Simulation summary

Sr4ZrN4 (P-1) was studied in r2SCAN + SOC (remark: The undoped crystal's own electrons and holes change the coefficient by 10 μV/K or more up to 10¹⁸ per cm³ at 900 K, and the second set's often at heavier doping and lower temperature too. Those values hang on the gap, and on giving electrons and holes the same relaxation time. r2SCAN usually makes a gap too narrow. HSE06 gives these bands a gap of 1.76 eV), where its undoped electrical conductivity over relaxation time at 900 K equals 0.0036 ×10¹⁸ per Ω m s.
Within r2SCAN + SOC, hexagonal BaCdGe (P63/mmc) (remark: The undoped crystal's own electrons and holes change the coefficient by 10 μV/K or more up to 10²⁰ per cm³ at 300 K, up to 10²⁰ at 600 K and up to 10²⁰ at 900 K, and the second set's often at heavier doping and lower temperature too. Those values, of which some even have their sign reversed, hang on the overlap, and on giving electrons and holes the same relaxation time. r2SCAN can close a real gap. HSE06 gives these bands no gap) is found to have a relaxation-time-normalized electrical conductivity of the undoped crystal parallel to the a axis at 300 K of 27 ×10¹⁸ per Ω m s, a relaxation-time-normalized electrical conductivity of the undoped crystal parallel to the a axis at 600 K of 31 ×10¹⁸ per Ω m s, a relaxation-time-normalized electrical conductivity of the undoped crystal parallel to the a axis at 900 K of 37 ×10¹⁸ per Ω m s, an undoped electrical conductivity over relaxation time along the c axis at 300 K of 6.8 ×10¹⁸ per Ω m s, an undoped electrical conductivity over relaxation time along the c axis at 600 K of 7.7 ×10¹⁸ per Ω m s and an undoped electrical conductivity over relaxation time along the c axis at 900 K of 8.8 ×10¹⁸ per Ω m s.
monoclinic As2Zn was studied in HSE06 + SOC, where its σ/τ in the direction of maximum conductivity at zero doping and T = 600 K equals 0.0012 ×10¹⁸ per Ω m s, its σ/τ in the direction of maximum conductivity at zero doping and T = 900 K equals 0.046 ×10¹⁸ per Ω m s, its σ_2/τ (undoped, 600 K) equals 0.00040 ×10¹⁸ per Ω m s, its σ_2/τ (undoped, 900 K) equals 0.012 ×10¹⁸ per Ω m s, its lowest principal conductivity over scattering time at 600 K without doping equals 0.00025 ×10¹⁸ per Ω m s and its lowest principal conductivity over scattering time at 900 K without doping equals 0.0073 ×10¹⁸ per Ω m s.
Within r2SCAN + SOC, monoclinic CaSc2Te4 (P2/m) (remark: The undoped crystal's own electrons and holes change the coefficient by 10 μV/K or more up to 10¹⁸ per cm³ at 300 K, up to 10¹⁹ at 600 K and up to 10²⁰ at 900 K, and the second set's often at heavier doping and lower temperature too. Those values hang on the gap, and on giving electrons and holes the same relaxation time. r2SCAN usually makes a gap too narrow. HSE06 gives these bands a gap of 0.54 eV) is found to have a lowest principal conductivity over scattering time at 300 K without doping of 0.015 ×10¹⁸ per Ω m s, a lowest principal conductivity over scattering time at 600 K without doping of 0.27 ×10¹⁸ per Ω m s and a lowest principal conductivity over scattering time at 900 K without doping of 0.97 ×10¹⁸ per Ω m s.
rhombohedral Ag3Te3Y (R-3) was studied in HSE06 + SOC, where its relaxation-time-normalized electrical conductivity of the undoped crystal parallel to the a axis at 900 K equals 0.00052 ×10¹⁸ per Ω m s and its undoped electrical conductivity over relaxation time along the c axis at 900 K equals 0.00059 ×10¹⁸ per Ω m s.
Within r2SCAN + SOC, monoclinic As3Be2PSn2 (C2) (remark: The undoped crystal's own electrons and holes change the coefficient by 10 μV/K or more up to 10¹⁸ per cm³ at 900 K, and the second set's often at heavier doping and lower temperature too. Those values hang on the gap, and on giving electrons and holes the same relaxation time. r2SCAN usually makes a gap too narrow. HSE06 gives these bands a gap of 1.26 eV) is found to have an undoped electrical conductivity over relaxation time at 600 K of 0.00069 ×10¹⁸ per Ω m s and an undoped electrical conductivity over relaxation time at 900 K of 0.027 ×10¹⁸ per Ω m s.
trigonal Ag2BaCaP2 (P-3m1) was studied in HSE06 + SOC, where its relaxation-time-normalized electrical conductivity of the undoped crystal parallel to the a axis at 300 K equals 6.7e-05 ×10¹⁸ per Ω m s, its relaxation-time-normalized electrical conductivity of the undoped crystal parallel to the a axis at 600 K equals 0.046 ×10¹⁸ per Ω m s, its relaxation-time-normalized electrical conductivity of the undoped crystal parallel to the a axis at 900 K equals 0.53 ×10¹⁸ per Ω m s, its undoped electrical conductivity over relaxation time along the c axis at 300 K equals 2.1e-05 ×10¹⁸ per Ω m s, its undoped electrical conductivity over relaxation time along the c axis at 600 K equals 0.013 ×10¹⁸ per Ω m s and its undoped electrical conductivity over relaxation time along the c axis at 900 K equals 0.13 ×10¹⁸ per Ω m s.
Within HSE06 + SOC, rhombohedral Al2CO (R-3m) is found to have an undoped electrical conductivity over relaxation time at 900 K of 0.00014 ×10¹⁸ per Ω m s.
Within r2SCAN + SOC, tetragonal O6Rh2Te (P42/mnm) (remark: The undoped crystal's own electrons and holes change the coefficient by 10 μV/K or more up to 10²⁰ per cm³ at 300 K, up to 10²¹ at 600 K and up to 10²¹ at 900 K, and the second set's often at heavier doping and lower temperature too. Those values, of which some even have their sign reversed, hang on the gap, and on giving electrons and holes the same relaxation time. r2SCAN usually makes a gap too narrow. HSE06 gives these bands a gap of 1.50 eV) is found to have a relaxation-time-normalized electrical conductivity of the undoped crystal parallel to the a axis at 300 K of 1.4 ×10¹⁸ per Ω m s, a relaxation-time-normalized electrical conductivity of the undoped crystal parallel to the a axis at 600 K of 10 ×10¹⁸ per Ω m s, a relaxation-time-normalized electrical conductivity of the undoped crystal parallel to the a axis at 900 K of 22 ×10¹⁸ per Ω m s, an undoped electrical conductivity over relaxation time along the c axis at 300 K of 0.19 ×10¹⁸ per Ω m s, an undoped electrical conductivity over relaxation time along the c axis at 600 K of 1.1 ×10¹⁸ per Ω m s and an undoped electrical conductivity over relaxation time along the c axis at 900 K of 2.3 ×10¹⁸ per Ω m s.
Within HSE06 + SOC, tetragonal Cu2LaO2Te2Y (P4mm) is found to have an undoped electrical conductivity over relaxation time at 900 K of 9e-05 ×10¹⁸ per Ω m s.
Within HSE06 + SOC, monoclinic Ba2Mg2Sb3 (C2/m) is found to have an undoped electrical conductivity over relaxation time at 600 K of 0.011 ×10¹⁸ per Ω m s and an undoped electrical conductivity over relaxation time at 900 K of 0.15 ×10¹⁸ per Ω m s.
trigonal OZn (P3m1) was studied in r2SCAN + SOC (remark: The undoped crystal's own electrons and holes change the coefficient by 10 μV/K or more up to 10¹⁸ per cm³ at 900 K, and the second set's often at heavier doping and lower temperature too. Those values hang on the gap, and on giving electrons and holes the same relaxation time. r2SCAN usually makes a gap too narrow. HSE06 gives these bands a gap of 2.44 eV), where its relaxation-time-normalized electrical conductivity of the undoped crystal parallel to the a axis at 900 K equals 0.0080 ×10¹⁸ per Ω m s and its undoped electrical conductivity over relaxation time along the c axis at 900 K equals 0.0076 ×10¹⁸ per Ω m s.